Computed values

| Compound | Symmetry | Functional | Highest AO figure of merit for longitudinal acoustic waves [10⁻¹⁵ s³/kg] | Largest Brillouin scattering figure of merit n⁷p²/ρv [10⁻⁹ m² s/kg] | Pressure coefficient of the mean refractive index [10⁻³ per GPa] | max. stress optical coefficient (SOC) [per TPa] |
|---|---|---|---|---|---|---|
| InAlN₂ | Pna2₁, #33 | r²SCAN+rVV10 | 2.82 | 155 | -4.72 | 3.58 |
| Dy(CN2)F | Cmcm | r²SCAN+rVV10 | 6.25 | 210 | 5.65 | 8.14 |